First-principles data

Q: What does r2SCAN meta-GGA give for V3Mn8Ga (P3m1)?
A: The unit-cell volume is 159.1 Å³ and the number of atoms in the cell is 12.

Task: estimate the MACE-MPA-0 (machine-learned potential) result for Ta3Nb3Pd2 (R32).
Answer: conventional cell volume (hexagonal axes) 415.3 Å³, number of formula units Z 3 and volume per atom 17.30 Å³

Q: What does r2SCAN meta-GGA give for BaS8 (C2)?
A: The unit-cell volume (Z = 2) is 512.1 Å³ and the volume per atom is 28.45 Å³.

Q: What does r²SCAN+U give for Ba2Co2PaO6 (R-3m)?
A: The volume of the conventional unit cell (hexagonal axes) is 552.8 Å³ and the number of formula units Z is 3.